{"formula": "Cs2PdI6", "sg": "I4/mmm", "xc": "r²SCAN", "unit-cell volume [Å³]": 767.6, "number of atoms in the cell": 18, "volume per atom [Å³]": 42.64}
{"formula": "cubic ZrPtGe", "sg": "F-43m", "xc": "LDA", "volume of the unit cell [Å³]": 227.2, "number of atoms in the cell": 12}